First-principles data

formula; space group; case; functional; remark; result; experiment
SnH4; C2/c; at p = 3 GPa; rVV10; -; lowest zone-centre optic mode frequency (negative when imaginary) 45.18 cm^-1; -
Li2V2(PO4)3; P21/c; -; HSE06; -; magnitude of the largest V magnetic moment within atomic spheres 1.52 μB; -
V4AgGaC2; P-6m2; -; r2SCAN; metallic, and in good metals electrons carry most of the heat; "electronic thermal conductivity from the Wiedemann–Franz law at room temperature 25 W m-1 K-1; B/G ratio 1.81; longitudinal sound velocity v_L 6.64 km/s; transverse sound velocity 3.75 km/s; mean sound speed 4.17 km/s; θ_Debye 540 K; κ_ph,min 1.5 W m-1 K-1"; -
β-BeO; -; -; PBEsol; -; calculated VBM–CBM gap 7.1 eV; BeO (P63mc): band gap 10.6 eV